r2SCAN predicts that AlS$_2$SeY$_4$ (P2/m) has a width of hyperbolic range of 0.00 eV and a mean interband ε2 from 800 to 2500 nm of 21.
r2SCAN predicts that Y2O2(CN2) (P-3m1) (remark: without LO-TO splitting) has a highest zone-center phonon frequency of 2135 cm⁻¹.